First-principles data

Task: estimate the DFT-PBE result for CrSiS$_3$ in No. 64.
Answer: calculated density 2.65 g cm⁻³, formation energy ΔE$_{cp}$ relative to the most competing phases 59 meV atom⁻¹ and atomisation energy per atom 4.20 eV per atom

Q: What does r²SCAN+D4 give for Hg$_2$SbF$_7$ in No. 10?
A: The calculated density is 6.16 g cm⁻³ and the formation energy ΔE$_{cp}$ relative to the most competing phases is 8 meV atom⁻¹.

Q: What does DFT (r2SCAN) give for ThNi$_2$Ge$_2$ in No. 139?
A: The calculated density is 9.81 g cm⁻³, the formation energy ΔE$_{cp}$ relative to the most competing phases is 21 meV atom⁻¹, the atomisation energy per atom is 5.32 eV per atom and the density of states at the Fermi level is 0.50 per eV per atom.

Q: What does r²SCAN+rVV10 give for Mg$_2$IrH$_3$ in No. 36?
A: The calculated density is 5.98 g cm⁻³, the formation energy ΔE$_{cp}$ relative to the most competing phases is -5 meV atom⁻¹ and the atomisation energy per atom is 3.47 eV per atom.